First-principles data

Ta4GeSi7 in P4mm by rev-vdW-DF2 → average volume per atom 14.9 Å³ per atom
Ru5Cu3 in P-6m2, No. 187 by r2SCAN-L → average volume per atom 13.3 Å³ per atom